Computed values

Calculations on NpS2I2 (space group C2/m) with r²SCAN+rVV10 yield a unit cell volume (20 atoms) of 689.0 Å³ and a volume per atom of 34.45 Å³.